DFT results

AsNiO₃ (P3̄1m), temperature: 300, grain: 50
functional: Boltzmann equation in r²SCAN+U
remark: without scattering by spins
r2SCAN+U BTE lattice thermal conductivity κ_lat at 300 K, averaged over x, y and z: 19.09 W/mK
lattice thermal conductivity along the least conductive direction at 300 K (BTE, r2SCAN+U): 14.77 W/mK
ratio of maximum to minimum directional lattice thermal conductivity at 300 K from the Boltzmann transport equation with r2SCAN+U: 1.44
κ_l,avg at T = 300 K and grain size d = 50 nm from r²SCAN+U: 7.6 W/mK